monoclinic Rh2BiTe3 in P21 by DFT-r2SCAN -> density 9.49 g/cm³, energy above competing phases 22 meV/atom, cohesive energy 3.75 eV/atom, states at Fermi level 0.63 per eV per atom